Task: estimate the r²SCAN+rVV10 result for Bi<sub>4</sub>MgTe<sub>7</sub> (space group P-3m1).
Answer: ratio of bulk modulus to shear modulus 1.67, longitudinal elastic wave velocity (v<sub>l</sub>) 2.78 km s⁻¹, sound velocity v<sub>T</sub> (shear mode) 1.61 km s⁻¹, mean sound velocity v<sub>m</sub> 1.78 km s⁻¹, Debye temperature θ<sub>D</sub> 165 K and κ<sub>ph</sub>,min 0.32 W/(m K)

Task: estimate the r²SCAN+rVV10 with HSE06 band edges result for a Rh(001) coating on BaO-terminated BaTiO<sub>3</sub>(001) (cubic perovskite structure) (remark: the interface didn't stay intact).
Answer: n-type barrier height 1.46 eV

Q: What does r2SCAN give for ScS (space group P63/mmc)?
A: The absolute value of the nuclear quadrupole coupling constant of sulfur is 3.01 MHz and the highest-frequency S NQR line is 1.50 MHz.

Task: estimate the r²SCAN+D3(BJ) result for Sb<sub>4</sub>Se<sub>2</sub>S<sub>3</sub> (space group C2/c).
Answer: D<sub>calc</sub> 4.559 g/cm3, mean nearest-neighbour distance 2.492 Å, cell length a 10.69 Å, unit cell dimension b 11.43 Å, unit-cell parameter c 9.419 Å and β angle of the conventional unit cell 110.1 degrees

Task: estimate the HSEsol result for Sr<sub>2</sub>MgSb<sub>2</sub> (space group Cmc2<sub>1</sub>).
Answer: formation energy per atom -1.08 eV atom⁻¹

Task: estimate the r2SCAN result for MgZnAl<sub>2</sub>As<sub>2</sub>Te<sub>2</sub> (space group P-42<sub>1</sub>m).
Answer: ΔE vs. competing phases 68 meV per atom and cohesion energy 3.23 eV atom⁻¹

Task: estimate the strained cells' levels (r²SCAN, without spin-orbit coupling) result for Mg<sub>2</sub>NbN<sub>3</sub> (space group P2<sub>1</sub>/c) (temperature: 600, bands: hse06, carriers: holes, doping: 19).
Answer: deformation potential constant for holes 2.3 eV

Task: estimate the r²SCAN+rVV10 result for Ge<sub>2</sub>SiSe<sub>4</sub> (space group P2<sub>1</sub>/c).
Answer: modulus of rigidity (G) 11.9 GPa, E 29.6 GPa, Poisson's ratio 0.24, D<sub>calc</sub> 4.50 g/cm3, bulk modulus (K) 18.8 GPa and universal anisotropy index (5G_V/G<sub>R</sub> + K<sub>V</sub>/K<sub>R</sub> − 6) 0.97

Task: estimate the r²SCAN with HSE06 band edges result for Sm on Mg's site in Mg3Nb2O8 (space group Cmce) (site 8e at 0.25 0.13 0.25, in the growth that favours it most) (remark: further charges may be stable).
Answer: defect formation enthalpy with the Fermi energy at midgap 1.28 eV

Q: What does r2SCAN give for La<sub>4</sub>N<sub>3</sub> (space group I4/mmm)?
A: The D<sub>calc</sub> is 6.719 g/cm3, the mean nearest-neighbour distance is 2.576 Å, the cell length a is 5.313 Å, the unit-cell parameter c is 10.46 Å and the mean radius of the first coordination shell around the lanthanum site is 2.633 Å.

Task: estimate the r2SCAN result for La<sub>2</sub>Zn<sub>2</sub>Al (space group C2/m).
Answer: elastic stiffness C46 3.2 GPa

Task: estimate the r²SCAN+rVV10 result for Ti<sub>4</sub>NiAu (space group P4/mmm).
Answer: calculated band-gap energy 0.00 eV